- orthorhombic Sr4Ag [No. 69]: PET-OMat-S (machine-learned potential) unit cell volume 889.6 Å³, number of atoms in the cell 20
- monoclinic CuMnBiSe3 [No. 11]: MACE-MPA-0 (machine-learned potential) (remark: not the ground state) unit cell volume (12 atoms) 278.8 Å³